With r2SCAN, we obtain for yttrium gold oxide (Y₃AuO₆) (P-1) an electronic permittivity of 4.62, an ionic permittivity of 10.0, a refractive index of 2.15, a birefringence of 0.313, a reflectance below the gap of 0.133 and an electronic polarisability of 17.7 Å³ per formula unit.

Calculations on CoPdAgIn intermetallic (Pmmm) with r²SCAN+SOC yield a net magnetic moment of 0.44 μB/atom.